Calculated properties

| Crystal | Symmetry | Theory | Result |
|---|---|---|---|
| Mn2SSe | I-42d | r²SCAN+rVV10 | conventional cell volume (16 atoms) 362.6 Å³ |
| Nb2Si2W | P4/mbm | HISS | conventional cell volume (10 atoms) 149.8 Å³; volume per atom 14.98 Å³ |